Calculated properties

BiPb₂TaO₆ (Pmm2) was studied in r2SCAN meta-GGA, where its volume of the conventional unit cell (Z = 1) equals 168.8 Å³.

Within r2SCAN meta-GGA, Ba4Fe3TiO12 (Im-3) is found to have a cell volume V (Z = 2) of 500.4 Å³.

Na₂CrCl₄ (P2₁/c) was studied in r2SCAN+U, where its volume of the unit cell equals 315.6 Å³ and its number of atoms in the cell equals 14.

Rb2SeI4 (I4/mmm) was studied in r2SCAN+rVV10, where its unit cell volume equals 626.8 Å³ and its number of formula units Z equals 2.

L12 PdPt₃ was studied in r2SCAN+rVV10, where its cell volume V equals 60.04 Å³ and its number of atoms in the cell equals 4.

Within HSE06 hybrid DFT, HgCd3InTe5I (R3c) is found to have a conventional cell volume (hexagonal axes, 66 atoms) of 2420 Å³.

Within r2SCAN meta-GGA, Nb12Ga3Si (Pmmm) is found to have a conventional cell volume (16 atoms) of 272.5 Å³.

Y2PtIn (P4/mmm) was studied in r2SCAN meta-GGA, where its cell volume V equals 95.40 Å³ and its number of atoms in the cell equals 4.

Within DFT (PBE), rock-salt ScS (Fm-3m) is found to have a conventional cell volume of 142.4 Å³ and a number of atoms in the cell of 8.

Ta₄Nb₄Tc (I4/mmm) was studied in r2SCAN meta-GGA, where its cell volume V equals 314.8 Å³ and its number of atoms in the cell equals 18.

Within PET-OMat-S (machine-learned potential), In2AlGa5 (Fmmm) (remark: doubtful: it relaxed to a cell whose proportions differ from the given one's by over 8%) is found to have a volume of the unit cell of 668.9 Å³ and a number of formula units Z of 4.

Within r2SCAN meta-GGA, LaYFe₂CSi₂ (Cm) is found to have a volume of the unit cell (Z = 2) of 231.6 Å³ and a volume per atom of 16.55 Å³.

Within HSE12, TaPt (Pm3̄m) is found to have a unit-cell volume of 33.29 Å³ and a number of formula units Z of 1.

Within r2SCAN meta-GGA, SrCuH (Cmcm) is found to have a conventional cell volume (12 atoms) of 237.2 Å³.

Within PET-OMat-S (machine-learned potential), Sr₂Mg₂HfScPt₄ (C222) is found to have a unit cell volume of 456.7 Å³, a number of formula units Z of 2 and a volume per atom of 22.84 Å³.

Within HSEsol, ZrV₃C₄ (Pmmm) is found to have a cell volume V (8 atoms) of 76.52 Å³ and a volume per atom of 9.566 Å³.

MgCu2-type NdPt₂ was studied in r2SCAN+rVV10, where its volume of the conventional unit cell equals 460.8 Å³ and its number of atoms in the cell equals 24.

Within r2SCAN meta-GGA, Ti2CrPd (Fm-3m) is found to have a conventional cell volume (Z = 4) of 232.0 Å³ and a volume per atom of 14.50 Å³.

Within optB86b-vdW, FeRh₂Ga₃ (P4/mmm) is found to have a unit cell volume of 78.00 Å³ and a number of formula units Z of 1.

Within MS2, Cs3As (P63cm) is found to have a volume of the unit cell of 1135 Å³, a number of atoms in the cell of 24 and a volume per atom of 47.29 Å³.

Within r2SCAN meta-GGA, L12 PtPd₃ (Pm3̄m) is found to have a unit cell volume (4 atoms) of 60.07 Å³.

Rh3Ni3Ru2Al8 (P4/mmm) was studied in r2SCAN+SOC, where its cell volume V (Z = 1) equals 203.3 Å³ and its volume per atom equals 12.71 Å³.

Within r2SCAN meta-GGA, HfMoSi (P6̄2m) is found to have a cell volume V of 148.0 Å³ and a number of atoms in the cell of 9.

Pt₃Mn₄ (R3) was studied in r2SCAN meta-GGA (remark: not the ground state), where its cell volume (hexagonal axes, Z = 3) equals 319.2 Å³.

AgInSe₂ (R3̄m) was studied in DFT (PBEsol), where its unit cell volume (hexagonal axes) equals 260.1 Å³, its number of formula units Z equals 3 and its volume per atom equals 21.68 Å³.

Within r2SCAN meta-GGA, Cu₂ZnGeS₂Se₂ (Fmm2) is found to have a volume of the conventional unit cell (Z = 4) of 642.6 Å³ and a volume per atom of 20.08 Å³.

Ag₃PdCu₂Sn₂ (Amm2) was studied in HISS, where its volume of the unit cell (16 atoms) equals 270.8 Å³.

CoAu₅Cu₄ (Imma) was studied in DFT (PBE), where its unit cell volume equals 599.2 Å³ and its number of formula units Z equals 4.

Within DFT (PBEsol), ZrZn (Pm-3m) is found to have a volume of the unit cell of 35.59 Å³, a number of formula units Z of 1 and a volume per atom of 17.79 Å³.

stannite Cu₂ZnSiS₄ was studied in DFT (PBEsol), where its cell volume equals 281.2 Å³ and its number of atoms in the cell equals 16.

Within rev-vdW-DF2, CdCrO2 (P4/mmm) (remark: not the ground state) is found to have a unit cell volume of 48.54 Å³ and a number of formula units Z of 1.

Within DFT (PBEsol), Sn4S3Te (Cmmm) is found to have a volume of the conventional unit cell of 405.0 Å³ and a number of formula units Z of 2.